GGA-PBE gives VWSb2 (P-3m1) (remark: another spin order may be lower) a net moment per formula unit of 0.88 μB.
optB86b-vdW gives Ca4MgN (Cmcm) a net moment per formula unit of 0.00 μB.
GGA-PBEsol predicts that TGG (Tb3Ga5O12) (remark: another spin order may be lower) has a net moment per formula unit of 18.0 μB.
r²SCAN predicts that CaNiSn3 (I4mm) has a net moment per formula unit of 0.00 μB.
GGA-PBEsol predicts that CrCdInF6 (P312) (remark: another spin order may be lower) has a net moment per formula unit of 3.00 μB.
r2SCAN+rVV10 gives NaB7N7(H2PO2) (P-1) a net moment per formula unit of 0.00 μB.
r2SCAN+U gives CoScZrO5 (Pbca) a net moment per formula unit of 0.00 μB.
r²SCAN predicts that Pd2ZrGa (Fm-3m) has a net moment per formula unit of 0.00 μB.